{"compound": "SrNiSi3", "space_group": "#107", "method": "DFT (r2SCAN)", "crystallographic density Dx [g/cc]": 4.50, "formation energy ΔEcp relative to the most competing phases [meV per atom]": 15, "cohesive energy [eV per atom]": 4.54, "density of states at the Fermi level [per eV per atom]": 0.31}
{"compound": "chalcopyrite MgGeAs2", "method": "DFT (r2SCAN)", "crystallographic density Dx [g/cc]": 4.14, "formation energy ΔEcp relative to the most competing phases [meV per atom]": 8}
{"compound": "Gd2CuO4", "space_group": "#139", "method": "DFT (r2SCAN)", "crystallographic density Dx [g/cc]": 8.22, "formation energy ΔEcp relative to the most competing phases [meV per atom]": 3, "cohesive energy [eV per atom]": 6.20}
{"compound": "Co3AsP", "space_group": "#1", "method": "r2SCAN+rVV10", "crystallographic density Dx [g/cc]": 7.77, "formation energy ΔEcp relative to the most competing phases [meV per atom]": 173, "cohesive energy [eV per atom]": 4.51, "density of states at the Fermi level [per eV per atom]": 0.39}
{"compound": "CsBiO2", "space_group": "Pbcm", "method": "r2SCAN+rVV10", "crystallographic density Dx [g/cc]": 6.50, "cohesive energy [eV per atom]": 3.72}
{"compound": "Ge3TeSe2", "space_group": "#156", "method": "vdW-DF3-opt2", "crystallographic density Dx [g/cc]": 5.73, "formation energy ΔEcp relative to the most competing phases [meV per atom]": 8}
{"compound": "antimony-selenium glass (8 at.% Sb and 92 at.% Se)", "method": "r2SCAN+rVV10", "remark": "a learned potential made the glass", "dens. [g/cc]": 4.383, "Young's modulus (Y) [GPa]": 12.1, "mean bond distance [angstrom]": 2.426}
{"compound": "RuNb2O7", "space_group": "#194", "method": "r2SCAN+rVV10", "crystallographic density Dx [g/cc]": 6.59, "formation energy ΔEcp relative to the most competing phases [meV per atom]": 223, "cohesive energy [eV per atom]": 6.22}